DFT results

GeNb2Te4 (space group P21/c) by r²SCAN+rVV10 with HSE06 band edges => n type limit below conduction band -0.69 eV
YAg2GaS4 (space group P1) by r²SCAN with HSE06 band edges => n type limit below conduction band 0.88 eV
tetragonal AgBSe₂ (space group I4̄2d, no. 122) by r²SCAN with HSE06 band edges => n type limit below conduction band 2.06 eV